[DFT (LDA)] MnLaNP (P4/nmm, #129), ↑↓↑↓ spin stacking of (110) planes: average DOS within approximately ±0.4 eV of the Fermi level = 0.628 states/eV per atom, highest spin magnetic moment among all atomic sites = 0.312 Bohr magnetons
[DFT-PBEsol] Ni3Ce7 (P6_3mc, #186) (remark: it relaxed far from the starting structure): G_iso = 15.0 GPa, Young's modulus (isotropic average) = 41.4 GPa, orientation-averaged Poisson's ratio = 0.385, C11 = 74.0 GPa, C12 = 48.9 GPa, C13 = 50.8 GPa
[DFT (LDA)] B5As3Sb2(100) (C2, #5), thickness t = 15.7 Å: surface electron affinity (EA) = 5.06 eV
[rVV10] Zr3S5Se (Cm): lowest optical phonon frequency at Γ (imaginary shown as negative) = 59.22 cm⁻¹
[DFT-r2SCAN] β-elemental tin (I4_1/amd, #141): shear modulus = 25 GPa, elastic modulus (E) = 66 GPa; vs measured: shear modulus 20.6 GPa (β (tetragonal)), Young's modulus 53 GPa (tetragonal (white tin))
[DFT-r2SCAN] PdAu3In3Sn3 (P3m1): cell length a = 4.457 Å, c = 13.33 Å
[DFT-r2SCAN] BaAsF5 (P-1, #2): vibrational free energy F_vib at T = 50 K = 43 meV/atom, vibrational free energy F_vib at T = 100 K = 39 meV/atom, vibrational free energy F_vib at T = 200 K = 22 meV/atom, vibrational free energy F_vib at T = 298 K = -4 meV/atom, vibrational free energy F_vib at T = 600 K = -126 meV/atom, vibrational free energy F_vib at T = 1000 K = -345 meV/atom
[optPBE-vdW] AlPdO2 (P6_3/mmc, #194): lowest optical phonon frequency at Γ (imaginary shown as negative) = 81.55 cm⁻¹
[DFT-r2SCAN] Ga2Sc2Te (R-3m, #166): wavelength of the dip in reflectivity = 410 nm, reflectivity at the dip = 40 %
[r2SCAN+rVV10 with HSE06 band edges] Th (100)/MgSe (100) interface (remark: this method failed a lab check: a barrier's change between two metals on one substrate): n-type Schottky barrier = -0.03 eV, p-type Schottky barrier = 2.57 eV
[r2SCAN+rVV10 with HSE06 band edges] WSi2N4/HfSe3 van der Waals heterostructure (remark: this method failed a lab check: barrier for holes): valence band offset (HfSe3 relative to WSi2N4) = 0.017 eV
[r2SCAN+rVV10] BiInY2 (Cmcm, #63): interband ε_2 at 0.5 eV = 14, interband ε_2 at 0.75 eV = 12, interband ε_2 at 1 eV = 15, interband ε_2 at 1.25 eV = 15, interband ε_2 at 1.5 eV = 15, interband ε_2 at 2 eV = 14
[DFT-r2SCAN] Gd2NF3 (Ibam): highest spin moment in any atom-centred sphere = 6.83 Bohr magnetons, energy of the lowest competing magnetic order relative to the lowest altermagnetic order = -1.4 meV per magnetic atom
[DFT-r2SCAN] Ni2ZrGe (P6_3/mmc, #194): cell length a = 4.030 Å, c = 8.100 Å, crystal density = 8.200 g/cm³, nearest-neighbor distance averaged over all atoms = 2.490 Å
[DFT-HSE06] Li2SnSe3·7H2O (P-1, #2): calculated energy gap = 2.99 eV
[DFT-HSE06] C12H15Cl3 (P-1, #2): calculated E_g (direct) = 4.40 eV, calculated band gap in the presence of spin-orbit coupling = 4.34 eV